Formula	Space group	System	Method	Remark	Result
orthorhombic SnSr2	Pnma, no. 62	-	DFT (r2SCAN)	-	E_f -0.8 eV per atom
Sn4N	Cmmm	-	MACE-MPA-0 (machine-learned potential)	-	min. optical phonon freq. at Γ (imag. as negative) -218.8 1/cm
tetragonal Au2Ti(101)	I4/mmm, no. 139	film 15.8 angstroms in thickness	hybrid DFT (HSE06)	doubtful: it includes the strain energy of another functional's geometry	surface energy 1.9 J m-2
triclinic MnNa2RbCl6	P1, no. 1	-	r²SCAN+U+rVV10	-	conduction-band effective mass 12.00 mₑ
Ruddlesden–Popper Sr3V2O7	I4/mmm	+3.6% uniaxial strain along [100]	DFT (r2SCAN)	-	atomic volume 13 Å³/atom
monoclinic Cu5Mg(100)	C2/m, no. 12	film 11.6 angstroms in thickness	DFT-PBEsol	-	surface energy 1.9 J m-2
orthorhombic RuBa2RbO5	Immm, no. 71	-	DFT (r2SCAN)	-	effective hole mass along the crystallographic c axis 7.7 mₑ; hole effective mass along the a axis 8.2 mₑ; mh* along b 16 mₑ
Ca4O(PO4)2	P21	-	DFT (r2SCAN)	signs depend on the cell's orientation	piezoelectric strain tensor component d14 2.1 pC/N; piezoelectric strain tensor component d16 -4.1 pC/N; piezoelectric strain tensor component d21 -1.1 pC/N; piezoelectric strain tensor component d22 0.5 pC/N; piezoelectric strain tensor component d23 0.3 pC/N; piezoelectric strain tensor component d25 -1.2 pC/N